{"formula": "tetragonal Ga₄ZrLu(001) surface", "sg": "I4̄m2, no. 119", "xc": "r2SCAN", "N₂ adsorption energy ΔE_ads in the molecular state from r2SCAN [eV]": -0.68}
{"formula": "hexagonal Al₁₂Ta(0001) surface", "sg": "P6₃/m, no. 176", "xc": "r2SCAN", "N₂ adsorption energy ΔE_ads in the molecular state from r2SCAN [eV]": -0.96}